First-principles data

Crystal; Space group; System; Theory; Remark; Formation energy from the elements [eV/atom]
SrTaP2O8; C2/m; -; PBEsol; -; -2.6
LaAuGa2Al4; P4/mmm; -; HSE06; doubtful: it includes the strain energy of another functional's geometry; -0.5
W2SeTe3; Cm; atomically thin sheet, layer number N = 1; r²SCAN+rVV10; -; -0.1
Rb3PO4·7H2O; P2_1; -; r2SCAN; -; -1.4
CaRhGa6; P4/mmm; -; r2SCAN; -; -0.5
SrAcAgSe3; P2_1/m; -; r²SCAN+rVV10; -; -1.8
YPtSb; F-43m; -; PBEsol; -; -1.2
Ba2YIn2Bi4; C2/m; -; r²SCAN+rVV10; -; -0.8
Cu2InCoSe4; I-42m; -; LDA; doubtful: it includes the strain energy of another functional's geometry; -0.2
Y9Mg4Co; P6_3/mmc; -; r2SCAN; -; -0.1
Mn2Li5Ga; Pbam; -; PET-OMat-S (machine-learned potential); -; 0.1
L12 CrPd3; Pm-3m; -; r2SCAN; -; -0.2
Sm3Si2B12; Cmmm; -; r2SCAN; -; -0.5
PtTi2S3Se3; P3m1; -; r²SCAN+rVV10; -; -1.1
Hf2ZrS; Cmcm; -; r2SCAN; -; -0.8
Ti6AuIn; Pm-3; -; r2SCAN; -; -0.3